Simulation summary

Ta2Rh2GaSb (space group I-42d) | HSE06+SOC | Seebeck coefficient S of the undoped material at 600 K -598 μV K⁻¹ | Seebeck coefficient S of the undoped material at 900 K -504 μV K⁻¹
BaNi2Zn9 (space group I41/amd) | r²SCAN | ΔHf -0.22 eV atom⁻¹
Nd3Co3Ga (space group Cmcm) | r²SCAN | Co–Co nearest-neighbor distance 2.31 angstrom | nearest-neighbour bond length d(Co–Ga) 2.50 angstrom | nearest-neighbour bond length d(Nd–Co) 2.87 angstrom
ScSiTe3 (space group P-31m), N on Te's site, in the growth that favours it most | r2SCAN+rVV10 with HSE06 band edges | defect formation energy E^f for a mid-gap Fermi level 2.43 eV
MgHfIrPt (space group F-43m) | r²SCAN | Re εr at 633 nm wavelength -6.2 | imaginary part of the dielectric constant at a wavelength of 633 nm 7.5
Ti2Au3 (space group Cmcm) | EAM (force field) | lowest Γ-point phonon frequency excluding acoustic modes (imaginary reported as negative) 53.59 1/cm
ScNiGa (space group Pnma) | r²SCAN | mean atomic volume 15.5 Å³/atom
LaCuSeTe (space group R-3m) | HSE | computed band-gap energy 1.50 eV
Ba3TeO6 (barium orthotellurate) (space group R-3) | r²SCAN | nearest-neighbour bond length d(Te–O) 1.94 angstrom | nearest-neighbour bond length d(Ba–O) 2.57 angstrom
Sr3AlO (space group Pm-3m) | GGA-PBEsol | bulk modulus B 43 GPa
β-AlGaO3/β-Ga2O3 heterostructure, (010) orientation, at the in-plane lattice constant of β-Ga2O3 | a dielectric-dependent hybrid+SOC | conduction band offset Ec(β-Ga2O3) − Ec(β-AlGaO3) -1.06 eV | computed Eg(β-AlGaO3) 6.12 eV | computed Eg(β-Ga2O3) 5.04 eV
C2N2Te2 (space group P212121), at 1 GPa | HSE06+D3 | computed Eg (direct) 3.087 eV